Simulation summary

We ran Stillinger-Weber (force field) on Hg3SeTe2 [I-4m2] and found that its conventional cell volume (Z = 2) is 381.3 Å³ and its volume per atom is 31.78 Å³.
We ran MACE-MPA-0 (machine-learned potential) on rhombohedral Sb₂RuFeO₆ [R3, No. 146] and found that its conventional cell volume (hexagonal axes, 30 atoms) is 405.2 Å³.
We ran r²SCAN on Ba3Cu3AuSi2 [P-62m] and found that its conventional cell volume (9 atoms) is 232.0 Å³ and its volume per atom is 25.78 Å³.
When hexagonal Ba₃Ga₅Si [P6̄m2, No. 187] is calculated with r²SCAN, the conventional cell volume is 253.6 Å³, the number of formula units Z is 1 and the volume per atom is 28.18 Å³.
We ran PET-MAD-S 1.6 (machine-learned potential) on Nb [Im-3m] and found that its conventional cell volume (2 atoms) is 36.45 Å³.
We ran PBE+D3(BJ) on bcc Na and found that its conventional cell volume is 66.81 Å³ and its number of atoms in the cell is 2.
When tetragonal BaMgTe₂ [I4/mcm, No. 140] is calculated with r2SCAN+rVV10, the conventional cell volume (16 atoms) is 527.2 Å³.
When tetragonal ZrTiO₄ [I4̄m2, No. 119] is calculated with r²SCAN, the conventional cell volume (12 atoms) is 154.3 Å³.
We ran r2SCAN+SOC on orthorhombic Ba₃OsRu₂Rh₃P₆ [F222, No. 22] and found that its conventional cell volume is 1199 Å³ and its number of formula units Z is 4.
When monoclinic AlVO₄ [P2/c, No. 13] is calculated with MS0, the conventional cell volume (Z = 2) is 109.6 Å³ and the volume per atom is 9.135 Å³.
When KHf2GeTe2 [P-3m1] is calculated with r2SCAN+rVV10, the conventional cell volume is 158.2 Å³ and the number of formula units Z is 1.
When triclinic TaTe₄I [P1̄, No. 2] is calculated with r2SCAN+D3(BJ), the conventional cell volume (12 atoms) is 388.4 Å³.
When triclinic KFeH₄P₄O₁₄ [P1̄, No. 2] is calculated with r2SCAN+U+rVV10, the conventional cell volume (Z = 1) is 269.0 Å³.
We ran GGA-PBEsol on orthorhombic SnSiO₄ [Cmmm, No. 65] and found that its conventional cell volume is 119.5 Å³ and its number of atoms in the cell is 12.
When orthorhombic CaAg₂Si₂ [Fmmm, No. 69] is calculated with GGA-PBEsol, the conventional cell volume is 370.6 Å³ and the number of atoms in the cell is 20.
We ran GGA-PBEsol on cubic Li [Fm3̄m, No. 225] and found that its conventional cell volume is 80.83 Å³ and its number of atoms in the cell is 4.
When trigonal Zn₆S₅Te [P3m1, No. 156] is calculated with GGA-PBE, the conventional cell volume (Z = 1) is 259.1 Å³ and the volume per atom is 21.59 Å³.
We ran SOGGA on Al2In2PAs3 [C2/m] and found that its conventional cell volume is 311.7 Å³, its number of formula units Z is 2 and its volume per atom is 19.48 Å³.
When Al2GeO4 [Ama2] is calculated with r²SCAN, the conventional cell volume is 385.0 Å³ and the number of atoms in the cell is 28.
When triclinic Cs₂Pu₃O₈(SeO₃)₂ [P1̄, No. 2] is calculated with r2SCAN+U, the conventional cell volume is 405.5 Å³ and the number of atoms in the cell is 21.
We ran GGA-PBEsol on orthorhombic SrAsF [Cmcm, No. 63] and found that its conventional cell volume (Z = 4) is 243.0 Å³.
When rhombohedral InGaScAlO₆ [R3, No. 146] is calculated with MACE-MPA-0 (machine-learned potential), the conventional cell volume (hexagonal axes, 30 atoms) is 322.6 Å³ and the volume per atom is 10.75 Å³.
We ran EAM (force field) on hcp Re and found that its conventional cell volume (2 atoms) is 29.42 Å³.
When cubic MoP₂O₇ [Pa3̄, No. 205] is calculated with r2SCAN+U, the conventional cell volume (40 atoms) is 568.0 Å³.